Simulation summary

r2SCAN gives the (111) face of B20 PtAl in #198 (3 Al termination above 3 Pt and, on the other side, Pt termination above Al) a mean surface energy of 2.09 J/m² and a mean tensile surface stress averaged over directions of 2.1 N/m.
r2SCAN predicts that the (110) face of LaNi2Al3 in #63 (a half-occupied layer of Al termination above Al and, on the other side, a half-occupied layer of Al termination above La) has a mean surface energy of 1.56 J/m² and a mean tensile surface stress averaged over directions of 1.3 N/m.
r2SCAN gives the (110) face of Ca6In2O in #225 (a half-occupied layer of Ca termination above 2 Ca and, on the other side, a half-occupied layer of Ca termination above Ca2In2O) a mean surface energy of 0.72 J/m² and a mean tensile surface stress averaged over directions of 0.5 N/m.
r2SCAN predicts that the (111) surface of LuNi4Cd in F-43m (ending in Cd over Ni and, on the other side, ending in 3 Ni over Lu) has a mean surface energy of 1.94 J/m² and a mean tensile surface stress averaged over directions of 1.3 N/m.
r2SCAN gives the (100) face of FeSc2S4 in #227 (a half-occupied layer of Fe termination above Sc2S4) a mean surface energy of 0.55 J/m² and a mean tensile surface stress averaged over directions of 0.7 N/m.
r2SCAN+rVV10 gives the (101) face of Ca8Sb5Te in #82 (Ca termination above Te and, on the other side, Sb termination above Ca and Sb) a mean surface energy of 0.87 J/m² and a mean tensile surface stress averaged over directions of 0.2 N/m.
r2SCAN predicts that the (100) face of CsCl-type YbAg (Yb termination above Ag and, on the other side, Ag termination above Yb) has a mean surface energy of 1.00 J/m² and a mean tensile surface stress averaged over directions of 0.5 N/m.
r2SCAN gives the (001) face of ordered Ga0.75Al0.25N in #6 (GaN termination above GaN and AlN and, on the other side, GaN termination above AlN) a mean surface energy of 1.89 J/m², a filled surface states above valence top of 0.18 eV, an empty surface states below conduction bottom of 0.30 eV and a mean tensile surface stress averaged over directions of -1.5 N/m.
r2SCAN gives the (100) face of YFeRh4Ga2 in #123 (FeRh2Ga termination above YRh2Ga and, on the other side, YRh2Ga termination above FeRh2Ga) a mean surface energy of 1.74 J/m² and a mean tensile surface stress averaged over directions of 4.0 N/m.
r2SCAN gives the (001) surface of Hf3Mn2Ga6 in Pmmn (ending in Hf over 2 Ga and 2 Hf and, on the other side, ending in Ga over Ga and 4 Mn) a mean surface energy of 1.60 J/m² and a mean tensile surface stress averaged over directions of 1.0 N/m.